{"compound": "V8Rh", "space_group": "I4/mmm", "system": "+2.4% uniaxial strain along [001]", "method": "optB86b-vdW", "electronic density of states near the Fermi level (within about 0.2 eV) [states/eV per atom]": 1.108}